DFT results

K2ErBiTe4 (P2/m) | r2SCAN+rVV10 | b-axis hole mass mh,b 0.38 m0 | hole effective mass mh* at 7° from [100] 2.4 m0 | effective mass of holes at 7° to the ab-plane normal 5.3 m0
Cs2Ag3Br5 (C2/m) | r2SCAN+rVV10 | mh* along c 0.67 m0 | b-axis hole mass mh,b 14 m0 | mh* (⊥ bc plane) 49 m0
CsHIBr (Pm) | r2SCAN+rVV10 | [101] hole mass 0.30 m0 | b-axis hole mass mh,b 12 m0 | m*h (5° off [10−1]) 32 m0
Ac2IrO6 (P21/c) | r2SCAN | b-axis hole mass mh,b 3.6 m0 | hole effective mass at 6 degrees from the direction perpendicular to the bc plane 15 m0 | hole effective mass at 6 degrees from the crystallographic c direction 29 m0
ordered In0.5Al0.5P (I-42d) | r2SCAN | basal-plane hole effective mass 0.58 m0 | mh* along c 0.56 m0
Tl3Cu3V2S8 (C2) | r2SCAN | b-axis hole mass mh,b 0.76 m0 | effective mass of holes at 30° to the ab-plane normal 8.5 m0 | m*h (10° off [10−1]) 9.9 m0
K3MnSc3Se8 (R-3m) | r2SCAN+rVV10 | basal-plane hole effective mass 0.42 m0 | mh* along c 7.2 m0
HAs2PO6 (P21/c) | r2SCAN+rVV10 | hole effective mass at 4 degrees from the crystallographic c direction 1.2 m0 | b-axis hole mass mh,b 2.0 m0 | hole effective mass at 4 degrees from the direction perpendicular to the bc plane 3.9 m0
LaI2F (R3m) | r2SCAN+rVV10 | basal-plane hole effective mass 1.2 m0 | mh* along c 2.7 m0
Tl2NiBr5 (I4mm) | r2SCAN+U+rVV10 | basal-plane hole effective mass 0.32 m0 | mh* along c 1.4 m0
Ga2TeSeS (Cc) | r2SCAN+rVV10 | hole effective mass at 5 degrees from the crystallographic c direction 0.46 m0 | hole effective mass at 5 degrees from the direction perpendicular to the bc plane 1.8 m0 | b-axis hole mass mh,b 1.9 m0
Rb2TlHoF6 (I4/m) | r2SCAN | basal-plane hole effective mass 2.0 m0 | mh* along c 1.1 m0